When SiSe (Pnma) is calculated with r²SCAN+D4, the bulk modulus K is 24 GPa.